First-principles data

LaAgSn in P63mc
functional: r2SCAN
minimum Ag–Sn interatomic distance: 2.84 angstrom
minimum La–Ag interatomic distance: 3.25 angstrom

SrLa2Pd4As4 in Pmmm
functional: r2SCAN
imaginary dielectric function ε2 (interband only) at 3 eV: 13
imaginary dielectric function ε2 (interband only) at 5 eV: 7.6

L12 NbRu3 in Pm-3m, Ru-site Co, Co doping level: 16.7%
functional: r2SCAN
cell length a: 3.835 angstrom
average bond length at the dopant site (12 nearest neighbors): 2.712 angstrom
lattice volume change on a per-atom basis: -2.788 %

Ca6Ge2O in Fm-3m
functional: r2SCAN
remark: has imaginary modes; without LO-TO splitting
highest phonon wavenumber at q = 0 (without LO–TO splitting): 359 cm⁻¹

Mg6HgPb2 in P-62m
functional: r2SCAN
PDOS(EF) of mercury 5d orbitals per eV per atom of Hg: 0.005
PDOS(EF) of lead 6s orbitals per eV per atom of Pb: 0.021
PDOS(EF) of lead 6p orbitals per eV per atom of Pb: 0.38

Ag2ZnBr2Cl2 in Pmn21
functional: r²SCAN+rVV10 shifted to the HSE06 gap
refractive index n (λ → ∞): 1.91
ε∞: 3.65
index of refraction at 589 nm: 1.96
Δn (long-wavelength limit): 0.023
589 nm birefringence: 0.028
Abbe number (νd): 26

CoAs2O6 in P-31m, at 600 K
functional: r²SCAN+U
phonon frequency below which 50% of the heat is carried: 107 cm⁻¹
phonon frequency below which 90% of the heat is carried: 367 cm⁻¹

LaMn4Am3O12 in Pm
functional: r²SCAN+U
minimum Mn–O interatomic distance: 1.91 angstrom
minimum Am–O interatomic distance: 2.34 angstrom
minimum La–O interatomic distance: 2.42 angstrom